Computed values

Pt2CuAu (space group R-3m) was studied in r²SCAN, where its interband ε2 (0.5 eV) equals 53, its interband ε2 (0.75 eV) equals 50, its interband ε2 (1 eV) equals 36, its interband ε2 (1.25 eV) equals 26, its interband ε2 (1.5 eV) equals 22 and its interband ε2 (2 eV) equals 19.

Within r2SCAN+rVV10, melt-quenched amorphous Ge0.5Pb0.36Al0.14O1.57 (remark: a learned potential made the glass) is found to have a harmonic heat capacity (100 K) of 0.170 J/(g K), a harmonic heat capacity (150 K) of 0.231 J/(g K), a harmonic heat capacity (200 K) of 0.278 J/(g K), a harmonic heat capacity (250 K) of 0.314 J/(g K), a harmonic heat capacity (300 K) of 0.342 J/(g K) and a harmonic heat capacity (400 K) of 0.380 J/(g K).

Al5Ga3N8 (space group C222) (+1.5% uniaxial strain along [100]) was studied in mBJ, where its mean electron effective mass equals 0.38 m_e.

Within r²SCAN, BaLa2O4 (space group Fd-3m) (T/K = 600) is found to have a cubic forces at classical thermal displacements percent of harmonic of 23, a four phonon percent of heat carrying phonons scattering of 8 and a tunnelling percent of conductivity of 13.

a WS2/ZrNCl van der Waals heterostructure was studied in r2SCAN+rVV10, where its binding energy equals 15.0 meV/Å², its spacing equals 3.38 Å and its interface dipole equals 0.0803 eV.

Within WC, the (1 1 0) facet of CaInAs (space group P4/nmm) (11.7 Å thick film) (remark: doubtful: it includes the strain energy of another functional's geometry) is found to have a surface energy of 0.45 J/m2.

Au3Sn2Sb (space group C2/c) was studied in r²SCAN, where its permittivity at 633 nm (ε1) equals -11 and its permittivity at 633 nm (ε2) equals 21.

Within HSE06 with spin-orbit coupling where it matters, averaged at 300 K, over all directions, Cd3BeS4 (space group Pmn2_1) (carriers: holes) is found to have a mean hole mass in HSE06 of 0.91 mₑ.